First-principles data

When Ta3W2Ir (space group P4/mmm) is calculated with DFT-r2SCAN, the density of states at the Fermi level is 0.71 per eV per atom.
We ran DFT-PBEsol on B2 NiMn (+4.5% uniaxial strain parallel to [111]) (remark: without LO-TO splitting) and found that its maximum zone-center phonon frequency (no LO-TO splitting) is 261 cm-1.
When Ba2ZrTiN4 (space group P4mm) is calculated with DFT-r2SCAN, the average volume per atom is 17.1 A^3/atom.
When LaY2As2 (space group P4/mbm) is calculated with r2SCAN+rVV10, the nearest-neighbour bond length d(Y–As) is 2.99 Å and the nearest-neighbour bond length d(La–As) is 3.07 Å.
When Y3NiGa5 (space group P-62m) is calculated with DFT-r2SCAN, the ε_2^inter(0.5 eV) is 32, the ε_2^inter(0.75 eV) is 27, the ε_2^inter(1 eV) is 24, the ε_2^inter(1.25 eV) is 25, the ε_2^inter(1.5 eV) is 34 and the ε_2^inter(2 eV) is 25.
We ran DFT-HSE06 on TlFe3(SO4)2(OH)6 (space group R-3m) and found that its high-frequency dielectric constant is 3.31, its n is 1.82, its birefringence is 0.048, its below-gap reflectance is 0.085 and its electronic polarizability α_e is 28.7 Å³ per formula unit.
When MnCrN2 (space group I-42d) is calculated with DFT-r2SCAN, the ΔH_f is -0.63 eV/atom.
We ran DFT-r2SCAN on Ni4Au (space group R-3m) (at 6 GPa) and found that its lowest Γ-point phonon frequency excluding acoustic modes (imaginary reported as negative) is 58.35 cm-1.